* orthorhombic MgCd3O4 (Amm2): r2SCAN cell volume V 253.8 Å³, number of atoms in the cell 16
* orthorhombic V2O5 (Cmm2): r²SCAN+U+rVV10 cell volume V 170.4 Å³, number of atoms in the cell 14
* monoclinic In2AlGaP2Sb2 (Pm): HSE06 cell volume V 217.1 Å³, number of formula units Z 1
* FeIr4In3 (P4/mmm): HSE06 cell volume V 127.4 Å³, number of atoms in the cell 8, volume per atom 15.92 Å³
* monoclinic In3AlBi4 (Pm): PET-MAD-S 1.6 (machine-learned potential) cell volume V 294.6 Å³, number of formula units Z 1
* D022 TaAl3: WC cell volume V 125.1 Å³, number of atoms in the cell 8
* hexagonal Nb2Fe3Ge (P6_3/mmc): r²SCAN+rVV10 cell volume V (12 atoms) 164.8 Å³
* trigonal HgZn3Se2Te2 (P3m1): r²SCAN+D3(BJ)+SOC cell volume V (8 atoms) 213.4 Å³